First-principles data

Compound  Space group  Case  Method  Remark  Mean electron effective mass [electron masses]
C9H7P3  P-1  ε_biax = +1% in the (001) plane  rVV10  doubtful  1.64